We ran r2SCAN+rVV10 on the (110) surface of WO(SO4)2 [P21/c] (ending in 2 O (out of 3 O) over O, O (out of 3 O) and OS) and found that its occupied surface-state energy relative to the VBM is 0.63 eV and its tensile surface stress τ averaged over in-plane directions is 0.0 N/m.
We ran r²SCAN on a SrRu₂O₆(101̄1) slab [P3̄1m] (terminated by 2 O, with Ru beneath) and found that its occupied surface-state energy relative to the VBM is 0.57 eV and its tensile surface stress τ averaged over in-plane directions is 0.4 N/m.
When a Ba₂BiScO₆(311) slab [Fm3̄m] (terminated by a half-occupied layer of Bi, with BaO₃ beneath) is calculated with r²SCAN, the occupied surface-state energy relative to the VBM is 0.97 eV and the tensile surface stress τ averaged over in-plane directions is 0.1 N/m.
We ran r²SCAN on a Zn₃(BO₃)₂(110) slab [P1̄] (ZnO-terminated, with ZnO₂ beneath) and found that its occupied surface-state energy relative to the VBM is 0.65 eV and its tensile surface stress τ averaged over in-plane directions is -0.3 N/m.
We ran r²SCAN on a BaSc₂(SeO₃)₄(001) slab [P1̄] (terminated by a half-occupied layer of BaSc, with 2 O beneath) and found that its occupied surface-state energy relative to the VBM is 0.12 eV, its unoccupied surface-state position below the conduction band edge is 0.14 eV and its tensile surface stress τ averaged over in-plane directions is 0.7 N/m.
We ran r2SCAN+rVV10 on an ordered Ca₃Sb₁.₅P₀.₅(101̄) slab [P2₁/c] (Ca-terminated, with Ca and Ca beneath) and found that its occupied surface-state energy relative to the VBM is 0.21 eV and its tensile surface stress τ averaged over in-plane directions is 0.1 N/m.
When a Pd(SeO₃)₂(010) slab [P2₁/c] (O-terminated, with O, Se, O and Pd beneath) is calculated with r²SCAN, the occupied surface-state energy relative to the VBM is 0.69 eV, the unoccupied surface-state position below the conduction band edge is 0.63 eV and the tensile surface stress τ averaged over in-plane directions is 0.1 N/m.